Calculated properties

DFT (r2SCAN) predicts that TiVCoRuAs2 [P21/m] has a volume per atom of 13.9 Å³/atom.